Calculated properties

According to r²SCAN, the La-Pd-Al compound LaPdAl4 (Cmcm) has a hyperbolic bandwidth of 0.00 eV and an absorptive part ε2 of the interband dielectric function averaged from 800 to 2500 nm of 40. At the PET-OMat-S (machine-learned potential) level, MgCdGe2As4 (I-4) (+1% uniaxial strain along [100]) shows a frequency of the lowest Γ-point optical mode (negative values denote imaginary frequencies) of 50.73 cm-1. According to r²SCAN, iron cobalt aluminum germanide (FeCoAlGe) (P4mm) has a saturation magnetic polarisation Js of 0.095 T and a spin polarization at EF of 26 %. At the r2SCAN+SOC level, the Nb-W-Fe compound NbW3Fe8 (P3m1) shows a net spin magnetization of 1.52 T. According to r²SCAN, yttrium scandium iridium oxide (YSc2IrO8) (Cmmm) has a ratio of bulk to shear moduli (K/G) of 2.53, a P-wave velocity VP of 6.79 km s⁻¹, a shear wave velocity of 3.46 km s⁻¹, a mean sound velocity vm of 3.87 km s⁻¹, a Debye temperature θD of 497 K and a theoretical minimum κL of 1.4 W/m·K. At the isotropic Eliashberg theory in r2SCAN level, lithium palladium hydride (Li2PdH3) (Immm) (spin-orbit: if heavy) shows an isotropic Eliashberg Tc of 15.0 K. According to HSE06+SOC, CdSe/Cd0.125Mg0.875Se0.8125Te0.1875 on Zn0.125Cd0.875Se(001) has a CBO (second layer relative to the first layer) of 1.08 eV, a VBO (first layer relative to the second layer) of 0.324 eV, a computed band gap of the first layer of 1.37 eV and a computed band gap of the second layer of 2.77 eV. At the r²SCAN level, zirconium niobium mercury carbide (ZrNbHgC) (P-3m1) shows a volume-specific absorption cross-section σ_abs/V of a small sphere in H₂O (400–700 nm) of 15 μm²/μm³ and a volume-specific absorption cross-section σ_abs/V of a small sphere in H₂O (700–1350 nm) of 5.2 μm²/μm³. At the r2SCAN+rVV10 with HSE06 band edges level, F on the Te site (FTe) in barium scandium telluride (BaSc2Te4) (Pnma) (crystallographic site 4c, frac. coords. [0.09, 0.25, 0.57]) shows an ε(+/0) − Ev of 1.02 eV and a donor ionization energy (+/0) of 0.02 eV. At the HSE level, PbFePuO5 (C2/c) shows a computed min. direct gap of 2.64 eV. At the r²SCAN level, Sb substituting for Te in CsRbTe (P4/nmm) (1 in 8) shows a change in average atomic volume of 0.868 %. At the r²SCAN level, Na2GeTeO6 (P-31c) (T = 600 K) shows a median group velocity of heat-carrying phonons along the direction of lowest thermal conductivity of 2.1 km s⁻¹ and a median lifetime of phonons carrying heat along the worst-conducting direction of 4.7 ps.